First-principles data

Sc10Si3As3 (#189) by DFT-r2SCAN => shortest Sc–As bond length 2.69 Å, shortest Sc–Si bond length 2.69 Å
Fe2AlGe (#225) by DFT-r2SCAN => shortest Fe–Al bond length 2.48 Å, shortest Fe–Ge bond length 2.48 Å
Li2Ac3OsO9 (#164) by DFT-r2SCAN => shortest Os–O bond length 1.88 Å, shortest Li–O bond length 1.99 Å, shortest Ac–O bond length 2.48 Å
Mg2Ru5GaB2 (#26) by DFT-r2SCAN => shortest Ru–B bond length 2.12 Å, shortest Mg–B bond length 2.55 Å, shortest Ru–Ga bond length 2.56 Å
Sc5Bi3N (#193) by DFT-r2SCAN => shortest Sc–N bond length 2.30 Å, shortest Sc–Bi bond length 2.97 Å, shortest Sc–Sc distance 2.98 Å
Nb4InC2As (#187) by DFT-r2SCAN => shortest Nb–C bond length 2.19 Å, shortest Nb–As bond length 2.65 Å, shortest Nb–In bond length 3.04 Å
ZrTa2AlC2 (#194) by DFT-r2SCAN => shortest Ta–C bond length 2.17 Å, shortest Zr–C bond length 2.34 Å, shortest Ta–Al bond length 2.86 Å
Au3In (#194) by DFT-r2SCAN => shortest Au–Au distance 2.91 Å, shortest Au–In bond length 2.92 Å
Mg2RuPt9 (#123) by DFT-r2SCAN => shortest Mg–Pt bond length 2.76 Å, shortest Pt–Pt distance 2.77 Å, shortest Ru–Pt bond length 2.77 Å
CaCo3As2 (#12) by DFT-r2SCAN => shortest Co–As bond length 2.32 Å, shortest Co–Co distance 2.40 Å, shortest Ca–As bond length 2.99 Å
K3YBi2Se6 (#12) by r²SCAN+rVV10 => shortest Y–Se bond length 2.89 Å, shortest Bi–Se bond length 2.95 Å, shortest K–Se bond length 3.26 Å
Tl2PtRh2Se6 (C2/m) by r²SCAN+rVV10 => shortest Rh–Se bond length 2.50 Å, shortest Pt–Se bond length 2.52 Å, shortest Tl–Se bond length 3.18 Å
HfTiPdCu (P4mm) by DFT-r2SCAN => shortest Pd–Cu bond length 2.68 Å, shortest Ti–Pd bond length 2.68 Å, shortest Hf–Cu bond length 2.74 Å
BaDy2MnO5 (#62) by r²SCAN+U => shortest Mn–O bond length 2.02 Å, shortest Dy–O bond length 2.28 Å, shortest Ba–O bond length 2.75 Å
Sc8RhAu2 (#12) by DFT-r2SCAN => shortest Sc–Rh bond length 2.68 Å, shortest Sc–Au bond length 2.70 Å
Nb2WFe (#123) by DFT-r2SCAN => shortest Nb–Fe bond length 2.72 Å, shortest Nb–W bond length 2.76 Å